r²SCAN gives BaZnSb2 (I4/mmm) a cell volume (Z = 4) of 485.3 Å³ and a volume per atom of 30.33 Å³. r²SCAN predicts that Ca2MnAsO6 (Cc) has a unit cell volume (80 atoms) of 868.8 Å³. PET-OMat-S (machine-learned potential) gives Ni2InBi (P4mm) a cell volume (Z = 1) of 72.76 Å³. MACE-MPA-0 (machine-learned potential) predicts that SrW2Si2C (P4/mmm) has a cell volume (6 atoms) of 100.7 Å³. r²SCAN predicts that Ti4Mo2C3As3 (C2/c) has a cell volume V (48 atoms) of 633.6 Å³ and a volume per atom of 13.20 Å³. LDA gives Rb2LiIrI6 (P-3m1) a conventional cell volume of 347.7 Å³, a number of atoms in the cell of 10 and a volume per atom of 34.77 Å³. r²SCAN gives ScHfCo6B4 (Pmmm) a cell volume of 120.5 Å³, a number of atoms in the cell of 12 and a volume per atom of 10.04 Å³. rVV10 gives Mn2Ga2S5 (P-3m1) (remark: not the ground state) a unit cell volume (Z = 1) of 181.9 Å³.